1. Y₂MgCoO₆ [P2₁/c]: hybrid DFT (HSE06) sizes of the largest moments within atomic spheres (Co) 0.99 μB
2. LuTiF6 [Immm]: hybrid DFT (HSE06) sizes of the largest moments within atomic spheres (Ti) 0.73 μB